DFT results

LaAlO3 (Cmcm), Si on Al's site, site 8g at 0.13 0.79 0.25, in the growth that favours it most by r²SCAN with HSE06 band edges (remark: further charges may be stable) → formation energy with Fermi level at valence band top (charge +1) -4.29 eV, formation energy with Fermi level at valence band top (charge -1) 6.70 eV
bulk Janus 3R-MoSeS, nitrogen-for-sulfur substitution, in the growth that favours it most by r²SCAN+rVV10 with HSE06 band edges → formation energy with Fermi level at valence band top (charge 0) 1.75 eV, formation energy with Fermi level at valence band top (charge -1) 1.83 eV